DFT results

According to r2SCAN+U+rVV10, SrVI4 [C2/m] has a formation energy relative to the convex hull of 49 meV per atom, a calculated density of 4.65 g/cm³ and a ΔEf with SOC of -1.291 eV atom⁻¹.
According to r2SCAN+rVV10, Ca3P2 [P-3m1] has a formation energy relative to the convex hull of 12 meV per atom, a cohesion energy of 4.07 eV atom⁻¹ and a calculated density of 2.31 g/cm³. Experimentally, Ca3P2 (trigonal, R3m) has a density of 2.51 g/cm³.
At the r2SCAN+U level, MgTi2O4 [P2_1] shows a formation energy relative to the convex hull of 59 meV per atom and a calculated density of 3.98 g/cm³. In experiments on MgTi2O4 (spinel, Fd-3m), the density is 4.05 g/cm³ (pycnometry).
At the r2SCAN+rVV10 level, CaBi2Te4 [R-3m] shows a formation energy relative to the convex hull of 23 meV per atom, a cohesion energy of 3.19 eV atom⁻¹, a calculated density of 6.67 g/cm³ and a ΔEf with SOC of -0.655 eV atom⁻¹.
According to r2SCAN+rVV10, NpSe2S [P21/m] has a formation energy relative to the convex hull of 1 meV per atom, a cohesion energy of 4.68 eV atom⁻¹, a calculated density of 6.93 g/cm³ and a ΔEf with SOC of -1.320 eV atom⁻¹.
According to r2SCAN+rVV10, Sr2(C2HO4)2(C2O4)·2H2O [P21/c] has a formation energy relative to the convex hull of 53 meV per atom, a cohesion energy of 5.27 eV atom⁻¹ and a calculated density of 2.65 g/cm³.
According to r2SCAN+rVV10, TiCl4 [P21/c] has a formation energy relative to the convex hull of 12 meV per atom, a cohesion energy of 3.92 eV atom⁻¹ and a calculated density of 2.20 g/cm³. Experiment gives it a density of 2.06 g/cm³ (solid).
At the r2SCAN+U level, TlCoScF6 [C2/m] shows a formation energy relative to the convex hull of 31 meV per atom, a calculated density of 4.61 g/cm³ and a ΔEf with SOC of -3.085 eV atom⁻¹.
At the r2SCAN+U level, Li6Fe2O7 [P-1] shows a formation energy relative to the convex hull of 0.0 meV per atom and a calculated density of 3.25 g/cm³.
According to r2SCAN+rVV10, Bi3AsTe3S3 [R3m] has a formation energy relative to the convex hull of 39 meV per atom, a cohesion energy of 3.01 eV atom⁻¹, a calculated density of 6.83 g/cm³ and a ΔEf with SOC of -0.186 eV atom⁻¹.
According to DFT-r2SCAN, Sn3B4O9 [P21/c] has a formation energy relative to the convex hull of 0.0 meV per atom, a cohesion energy of 5.90 eV atom⁻¹, a calculated density of 4.26 g/cm³ and a ΔEf with SOC of -2.137 eV atom⁻¹.
At the DFT-r2SCAN level, Rb2SrMgH6 [Fm-3m] shows a formation energy relative to the convex hull of 42 meV per atom, a cohesion energy of 2.29 eV atom⁻¹ and a calculated density of 2.79 g/cm³.
According to DFT-r2SCAN, Rb3TmNb2O8 [P-3m1] (remark: 4f levels left out) has a formation energy relative to the convex hull of 0.0 meV per atom and a calculated density of 4.77 g/cm³.
At the DFT-r2SCAN level, Ag2Ga2TeS3 [C2] shows a formation energy relative to the convex hull of 25 meV per atom, a cohesion energy of 3.35 eV atom⁻¹, a calculated density of 5.10 g/cm³ and a ΔEf with SOC of -0.532 eV atom⁻¹.
At the DFT-r2SCAN level, BaCo2S3 [Cmcm] shows a formation energy relative to the convex hull of 55 meV per atom, a cohesion energy of 4.49 eV atom⁻¹ and a calculated density of 4.40 g/cm³.
At the DFT-r2SCAN level, K3Pb2PaO6 [P-3m1] shows a formation energy relative to the convex hull of 0.0 meV per atom, a cohesion energy of 4.87 eV atom⁻¹, a calculated density of 6.06 g/cm³ and a ΔEf with SOC of -2.216 eV atom⁻¹.
According to r2SCAN+U, BiCoPaO5 [C2/c] has a formation energy relative to the convex hull of 164 meV per atom, a calculated density of 7.80 g/cm³ and a ΔEf with SOC of -2.308 eV atom⁻¹.
According to r2SCAN+rVV10, Rb2PtPo2 [Immm] has a formation energy relative to the convex hull of 0.0 meV per atom, a cohesion energy of 3.28 eV atom⁻¹, a calculated density of 7.12 g/cm³ and a ΔEf with SOC of -0.653 eV atom⁻¹.
At the r2SCAN+rVV10 level, CeAcS3 [Pnma] shows a formation energy relative to the convex hull of 0.0 meV per atom, a cohesion energy of 5.98 eV atom⁻¹, a calculated density of 5.95 g/cm³ and a ΔEf with SOC of -2.491 eV atom⁻¹.
According to r2SCAN+U, CaCuP2O7 [P-1] has a formation energy relative to the convex hull of 13 meV per atom and a calculated density of 3.63 g/cm³.
According to r2SCAN+rVV10, Cs6CrAs4 [P63mc] has a formation energy relative to the convex hull of 36 meV per atom, a cohesion energy of 2.38 eV atom⁻¹ and a calculated density of 4.35 g/cm³.
According to DFT-r2SCAN, Zn3O(SO4)2 [P21/m] has a formation energy relative to the convex hull of 6 meV per atom, a cohesion energy of 4.13 eV atom⁻¹ and a calculated density of 3.89 g/cm³.
At the DFT-r2SCAN level, Rb2MgFeH6 [P-3m1] shows a formation energy relative to the convex hull of 0.0 meV per atom, a cohesion energy of 2.48 eV atom⁻¹ and a calculated density of 2.87 g/cm³.
At the r2SCAN+rVV10 level, 3R-NbS2 shows a formation energy relative to the convex hull of 0.0 meV per atom and a calculated density of 4.40 g/cm³. Experiment gives NbS2 (R3m) a density of 4.4 g/cm³ (rhombohedral, 298 K).
At the DFT-r2SCAN level, Bi12RuO20 [I23] shows a formation energy relative to the convex hull of 41 meV per atom, a cohesion energy of 3.98 eV atom⁻¹, a calculated density of 9.08 g/cm³ and a ΔEf with SOC of -1.081 eV atom⁻¹.
At the r2SCAN+rVV10 level, PaOAt2 [R3m] shows a formation energy relative to the convex hull of 0.0 meV per atom, a calculated density of 9.73 g/cm³ and a ΔEf with SOC of -1.943 eV atom⁻¹.
At the r2SCAN+rVV10 level, LuOBr [R-3m] shows a formation energy relative to the convex hull of 0.0 meV per atom, a cohesion energy of 6.17 eV atom⁻¹ and a calculated density of 7.63 g/cm³.
According to DFT-r2SCAN, InMoSbO6 [P4_2nm] has a formation energy relative to the convex hull of 65 meV per atom, a cohesion energy of 4.86 eV atom⁻¹, a calculated density of 6.59 g/cm³ and a ΔEf with SOC of -1.781 eV atom⁻¹.
At the DFT-r2SCAN level, LiTlUS3 [Cmcm] shows a formation energy relative to the convex hull of 10 meV per atom, a cohesion energy of 4.42 eV atom⁻¹, a calculated density of 6.08 g/cm³ and a ΔEf with SOC of -1.396 eV atom⁻¹.
According to r2SCAN+rVV10, NaBaInS3 [Cmcm] has a formation energy relative to the convex hull of 72 meV per atom, a cohesion energy of 4.03 eV atom⁻¹ and a calculated density of 4.05 g/cm³.
According to DFT-r2SCAN, NiMn3Cr8S16 [R3m] has a formation energy relative to the convex hull of 4 meV per atom, a cohesion energy of 4.25 eV atom⁻¹ and a calculated density of 3.77 g/cm³.
At the r2SCAN+rVV10 level, KPbYBr6 [P-31c] shows a formation energy relative to the convex hull of 25 meV per atom, a cohesion energy of 3.66 eV atom⁻¹, a calculated density of 4.11 g/cm³ and a ΔEf with SOC of -1.703 eV atom⁻¹.